First-principles data

Ba2SrCaS4 (space group Cmmm, no. 65)
functional: RS-DDH
calculated band gap: 3.77 eV